r²SCAN+rVV10 gives hexagonal intermetallic LaAlBi2 [P6/mmm, No. 191] an average Bader volume of La of 24.3 Å³, an average Bader volume of Al of 18.9 Å³ and an average Bader volume of Bi of 37.7 Å³. r2SCAN gives cubic chromium aluminum phosphide (Cr6AlP) [Pm-3, No. 200] a B_0 of 98 GPa.